Computed values

Q: What does r2SCAN meta-GGA give for amorphous Zr55Al45 oxynitride with 10% N (remark: a learned potential made the glass)?
A: The low-frequency dielectric constant is 18.849.